Computed values

GaZr2Si (space group Amm2) / r2SCAN / bulk modulus B: 135 GPa
TaB (space group Fm-3m), (100) surface / r2SCAN / work function Φ: 4.90 eV [expt.: TaB (Cmcm): work function 2.9 eV]